DFT results

When glassy B13Fe74Sc13 is calculated with r2SCAN meta-GGA (remark: a learned potential made the glass), the volumetric mass density is 6.49 g/cm3.